First-principles data

| crystal | symmetry | method | electron-phonon resistivity at 300 K (SOC included) [μΩ cm] | electron λ_mfp (300 K, with SOC) [nm] |
|---|---|---|---|---|
| Pt4ZnAlSi | #123 | phonons alone in PBEsol, at 300 K, with spin-orbit coupling | 5.17 | 28.7 |